DFT results

With DFT-r2SCAN, we obtain for tetragonal NiRh3Sb4Sr2 [P-4m2] a Fermi-level DOS including spin-orbit effects of 0.55 per eV per atom.
Calculations on trigonal O6OsSrY [P-31c] with DFT-r2SCAN yield a Fermi-level DOS including spin-orbit effects of 0.41 per eV per atom.
Calculations on cubic AuCr4Se8 [F-43m] with DFT-r2SCAN yield a Fermi-level DOS including spin-orbit effects of 0.45 per eV per atom.
Calculations on orthorhombic CsHInTl [Imm2] with r2SCAN+rVV10 yield a Fermi-level DOS including spin-orbit effects of 0.25 per eV per atom.
Calculations on tetragonal SbZn8 [I4/mmm] with DFT-r2SCAN yield a Fermi-level DOS including spin-orbit effects of 0.30 per eV per atom.
Calculations on tetragonal MnRu4Ta5 [P4/mmm] with DFT-r2SCAN yield a Fermi-level DOS including spin-orbit effects of 0.78 per eV per atom and a spin-orbit-corrected cohesive energy E_coh of 6.84 eV atom⁻¹.
With r2SCAN+rVV10, we obtain for monoclinic Rh2Te3Zr [P21/m] a Fermi-level DOS including spin-orbit effects of 0.69 per eV per atom.
With DFT-r2SCAN, we obtain for Ni2CoTe4 [Imma] a Fermi-level DOS including spin-orbit effects of 0.40 per eV per atom.
With DFT-r2SCAN, we obtain for tetragonal Cu2O4RaSr [P4/mmm] a Fermi-level DOS including spin-orbit effects of 0.06 per eV per atom.
Calculations on rhombohedral AuNiTe2 [R-3m] with r2SCAN+rVV10 yield a Fermi-level DOS including spin-orbit effects of 0.23 per eV per atom.
With r2SCAN+rVV10, we obtain for tetragonal Bi2Ga2Sn [I4/mmm] a Fermi-level DOS including spin-orbit effects of 0.45 per eV per atom.
With r2SCAN+rVV10, we obtain for monoclinic Br8Tl2U [C2/m] a Fermi-level DOS including spin-orbit effects of 0.18 per eV per atom.
Calculations on W7Mo [Im-3m] with DFT-r2SCAN yield a Fermi-level DOS including spin-orbit effects of 0.39 per eV per atom.
With DFT-r2SCAN, we obtain for Mg3Ni2AuIn3 [P-62m] a Fermi-level DOS including spin-orbit effects of 0.25 per eV per atom.
With r2SCAN+rVV10, we obtain for monoclinic AsBiSb [Cm] a Fermi-level DOS including spin-orbit effects of 0.08 per eV per atom.
Calculations on tetragonal CuGa2Ir2 [P4/mbm] with DFT-r2SCAN yield a Fermi-level DOS including spin-orbit effects of 0.31 per eV per atom.
Calculations on orthorhombic CoNi2NpO8 [Cmmm] with r2SCAN+U yield a Fermi-level DOS including spin-orbit effects of 0.25 per eV per atom.
Calculations on Y2CrPt4Ge3 [P-4m2] with DFT-r2SCAN yield a Fermi-level DOS including spin-orbit effects of 0.61 per eV per atom.
Calculations on monoclinic AuCu2Sc8 [C2/m] with DFT-r2SCAN yield a Fermi-level DOS including spin-orbit effects of 0.65 per eV per atom.
With DFT-r2SCAN, we obtain for monoclinic Pt4Rh4Ti [Cm] a Fermi-level DOS including spin-orbit effects of 1.01 per eV per atom and a spin-orbit-corrected cohesive energy E_coh of 5.53 eV atom⁻¹.
Calculations on monoclinic BiSTe [C2/m] with r2SCAN+rVV10 yield a Fermi-level DOS including spin-orbit effects of 0.07 per eV per atom.
With DFT-r2SCAN, we obtain for tetragonal Ba2Pd4Sn3Sr [P-4m2] a Fermi-level DOS including spin-orbit effects of 0.58 per eV per atom.
With DFT-r2SCAN, we obtain for orthorhombic Ge3PtSr2 [Pmm2] a Fermi-level DOS including spin-orbit effects of 0.35 per eV per atom.
Calculations on MgAuGa [F-43m] with DFT-r2SCAN yield a Fermi-level DOS including spin-orbit effects of 0.38 per eV per atom.